DFT results

## orthorhombic AgInNi [Imma, No. 74]
DFT (r2SCAN) results
unit cell volume (12 atoms): 220.4 Å³

## cubic MoSi [P2<sub>1</sub>3, No. 198]
DFT (r2SCAN) results
unit cell volume (Z = 4): 114.6 Å³
volume per atom: 14.33 Å³

## wurtzite AlP [P6<sub>3</sub>mc, No. 186]
r2SCAN+rVV10 results
unit cell volume: 81.83 Å³
number of formula units Z: 2

## rhombohedral Br<sub>3</sub>Y [R-3, No. 148]
r2SCAN+D3(BJ)-ATM results
unit cell volume (hexagonal axes, Z = 6): 838.9 Å³